With r2SCAN meta-GGA, we obtain for Ga$_{2}$Ir$_{2}$Ta$_{2}$Zr (R$\bar{3}$m, no. 166) a formation energy relative to the convex hull of 79 meV/atom, a cohesive energy of 6.57 eV atom⁻¹, a density of states at the Fermi level of 0.20 per eV per atom, an unenhanced Sommerfeld coefficient γ of 3.29 mJ/(mol K²), a calculated density of 12.75 g cm⁻³ and a formation energy E$_{f}$ calculated with spin–orbit coupling (SOC) of -0.646 eV atom⁻¹. With r2SCAN meta-GGA, we obtain for AuCaZn (Pnma, no. 62) a formation energy relative to the convex hull of 0.0 meV/atom, a cohesive energy of 2.99 eV atom⁻¹, a density of states at the Fermi level of 0.52 per eV per atom, an unenhanced Sommerfeld coefficient γ of 3.69 mJ/(mol K²), a calculated density of 7.93 g cm⁻³ and a formation energy E$_{f}$ calculated with spin–orbit coupling (SOC) of -0.677 eV atom⁻¹. Calculations on Tl3Ce2MnS6 (C2/m) with r²SCAN+rVV10 yield a formation energy relative to the convex hull of 38 meV/atom, a cohesive energy of 4.49 eV atom⁻¹, a density of states at the Fermi level of 0.93 per eV per atom, an unenhanced Sommerfeld coefficient γ of 26.3 mJ/(mol K²), a calculated density of 6.15 g cm⁻³ and a formation energy E$_{f}$ calculated with spin–orbit coupling (SOC) of -1.316 eV atom⁻¹. With r2SCAN meta-GGA, we obtain for La2AgZn (Pmm2) a formation energy relative to the convex hull of 7 meV/atom, a cohesive energy of 3.34 eV atom⁻¹, a density of states at the Fermi level of 0.68 per eV per atom, an unenhanced Sommerfeld coefficient γ of 6.36 mJ/(mol K²) and a calculated density of 7.09 g cm⁻³. Calculations on Ag$_{2}$CrTe$_{6}$V$_{2}$ (C2/m, no. 12) with r²SCAN+rVV10 yield a formation energy relative to the convex hull of 105 meV/atom, a cohesive energy of 3.49 eV atom⁻¹, a density of states at the Fermi level of 0.31 per eV per atom, an unenhanced Sommerfeld coefficient γ of 8.0 mJ/(mol K²), a calculated density of 6.50 g cm⁻³ and a formation energy E$_{f}$ calculated with spin–orbit coupling (SOC) of -0.306 eV atom⁻¹. Calculations on Ga$_{2}$PtTi$_{2}$ (P4/mbm, no. 127) with r2SCAN meta-GGA yield a formation energy relative to the convex hull of 47 meV/atom, a cohesive energy of 4.85 eV atom⁻¹, a density of states at the Fermi level of 0.53 per eV per atom, an unenhanced Sommerfeld coefficient γ of 6.20 mJ/(mol K²), a calculated density of 9.07 g cm⁻³ and a formation energy E$_{f}$ calculated with spin–orbit coupling (SOC) of -0.706 eV atom⁻¹. With r2SCAN meta-GGA, we obtain for PbLaPaO2 (I4mm) a formation energy relative to the convex hull of 0.0 meV/atom, a cohesive energy of 6.40 eV atom⁻¹, a density of states at the Fermi level of 0.72 per eV per atom, an unenhanced Sommerfeld coefficient γ of 8.45 mJ/(mol K²), a calculated density of 9.50 g cm⁻³ and a formation energy E$_{f}$ calculated with spin–orbit coupling (SOC) of -2.673 eV atom⁻¹. With r2SCAN meta-GGA, we obtain for Ga$_{2}$RhSr$_{2}$ (C2/m, no. 12) a formation energy relative to the convex hull of 64 meV/atom, a cohesive energy of 3.50 eV atom⁻¹, a density of states at the Fermi level of 0.54 per eV per atom, an unenhanced Sommerfeld coefficient γ of 6.35 mJ/(mol K²) and a calculated density of 5.39 g cm⁻³. With r²SCAN+rVV10, we obtain for CrS$_{2}$Sb (Pc, no. 7) a formation energy relative to the convex hull of 40 meV/atom, a cohesive energy of 3.87 eV atom⁻¹, a density of states at the Fermi level of 0.16 per eV per atom, an unenhanced Sommerfeld coefficient γ of 1.52 mJ/(mol K²), a calculated density of 4.89 g cm⁻³ and a formation energy E$_{f}$ calculated with spin–orbit coupling (SOC) of -0.696 eV atom⁻¹. With r2SCAN meta-GGA, we obtain for BaRuPF (P4/nmm) a formation energy relative to the convex hull of 10 meV/atom, a cohesive energy of 5.38 eV atom⁻¹, a density of states at the Fermi level of 0.18 per eV per atom, an unenhanced Sommerfeld coefficient γ of 1.72 mJ/(mol K²) and a calculated density of 6.13 g cm⁻³. With r2SCAN meta-GGA, we obtain for As$_{2}$BiPd (C2/m, no. 12) a formation energy relative to the convex hull of 102 meV/atom, a cohesive energy of 3.19 eV atom⁻¹, a density of states at the Fermi level of 0.32 per eV per atom, an unenhanced Sommerfeld coefficient γ of 3.00 mJ/(mol K²), a calculated density of 8.70 g cm⁻³ and a formation energy E$_{f}$ calculated with spin–orbit coupling (SOC) of -0.132 eV atom⁻¹. With r²SCAN+rVV10, we obtain for monoclinic SrRhPdBi2 (No. 11) a formation energy relative to the convex hull of 18 meV/atom, a cohesive energy of 4.02 eV atom⁻¹, a density of states at the Fermi level of 0.57 per eV per atom, an unenhanced Sommerfeld coefficient γ of 6.75 mJ/(mol K²), a calculated density of 9.73 g cm⁻³ and a formation energy E$_{f}$ calculated with spin–orbit coupling (SOC) of -0.519 eV atom⁻¹.